Calculated properties

crystal, symmetry, system, method, remark, result, experiment
Co-Pt-Al compound Co4PtAl5, No. 123, "[110], [001] shear strain component = +1.12%", r2SCAN, -, lowest optical phonon at the zone centre (negative if imaginary) 61.88 cm⁻¹, -
Pd6SiAs2, P-62m, -, r2SCAN, -, "electrons per atom (filled shells, Pd 4d) 9.2; band centre from the Fermi level (filled shells, Pd 4d) -3.63 eV; electrons per atom (filled shells, Si 3p) 2.7; band centre from the Fermi level (filled shells, Si 3p) -5.06 eV; electrons per atom (filled shells, As 4s) 1.7; band centre from the Fermi level (filled shells, As 4s) -11.85 eV", -
Nd2GeO5, No. 14, -, r2SCAN, 4f levels left out, energy above hull 0.0 meV/atom; density 6.31 g/cm³, Nd2GeO5 (phase not stated): density 6.55 g/cm³
strontium zinc tin sulfide (Sr2ZnSnS5), No. 36, -, r2SCAN, -, electron density of states mass 0.30 m_e; effective density of conduction states at 300 K 4.1e+18 per cm³; distance to the next conduction band 0.51 eV; hole mass 0.84 m_e; hole density of states mass 0.94 m_e; effective density of valence states at 300 K 2.3e+19 per cm³, -
Ce3Sn, Pm-3m, -, r2SCAN, -, states at the Fermi level 1.44 per eV per atom, -
Hf-Ag compound HfAg3, No. 221, -, PBEsol, -, volume 18.1 Å³ per atom, -
rubidium telluride (RbTe), No. 189, -, r2SCAN, -, hole mass (harmonic mean over directions) 1.386 m_e, -
Sr3As2, Pnma, "neutral As vacancy, site 4c at 0.15 0.25 0.3, As-rich", r²SCAN+rVV10, -, formation energy 3.84 eV, -
CoAl2, Fd-3m, "(311) surface, no spin", r2SCAN, -, surface energy 1.99 J/m², -
LaAs2P3, No. 11, "carbon substituting for phosphorus, Wyckoff position 4f (0.38, 0.59, 0.02), growth conditions most favorable for the defect", r²SCAN with HSE06 band edges, -, formation energy with Fermi level in mid gap 1.84 eV, -
silver antimonide (Ag5Sb), No. 65, -, r2SCAN, -, states at the Fermi level 0.27 per eV per atom, -
cobalt ruthenium aluminum germanide (Co3Ru3Al5Ge), No. 65, 2/2 superlattice, r2SCAN, -, magnetic moment 0.08 μB per atom, -
lithium cerium neptunium sulfide (Li3Ce2NpS6), No. 12, -, r2SCAN, -, "electrons per atom (filled shells, S 3p) 4.8; band centre from the valence band top (filled shells, S 3p) -3.36 eV", -
calcium niobium oxide (Ca4Nb2O9), No. 1, -, HSE06, -, calculated band gap 4.08 eV, -
Li3FeIrO5, P-1, -, r²SCAN+U, -, "sizes of spin moments (with spin-orbit coupling, Fe) 3.90 μB", -
PdSn11S24, R-3, -, HSE06+D3, -, calculated band gap 2.07 eV, -
C7H4Cl2O, No. 14, -, r²SCAN+rVV10, -, volume 11.7 Å³ per atom, -
Fe-Co compound Fe3Co2, No. 166, -, r2SCAN, -, permittivity at 633 nm (ε1) -1.9; permittivity at 633 nm (ε2) 16, -
lanthanum scandium oxide (LaScO2), No. 166, -, SevenNet-l3i5 (machine-learned potential), -, lowest optical phonon at the zone centre (negative if imaginary) 80.91 cm⁻¹, -
Ca-Y-Pt compound CaYPt2, No. 31, -, r2SCAN, -, absorption of a small sphere in water (400 to 700 nm) 15 μm²/μm³; absorption of a small sphere in water (700 to 1350 nm) 6.0 μm²/μm³, -
TlCrTiCl6, C2/c, -, r²SCAN+U+rVV10, -, site moments (Cr) 3.44 μB; site moments (Ti) 0.84 μB, -
nickel beryllium silicide (Ni3Be2Si2), No. 160, -, r2SCAN, -, absorption of a small sphere in water (400 to 700 nm) 25 μm²/μm³; absorption of a small sphere in water (700 to 1350 nm) 5.9 μm²/μm³, -
Sc-La-Pt-Al compound ScLaPt2Al2, No. 164, -, SevenNet-l3i5 (machine-learned potential), -, bulk modulus 92 GPa, -
PdSn3/H-terminated diamond(110), -, -, r2SCAN, -, interface energy -0.40 J/m², -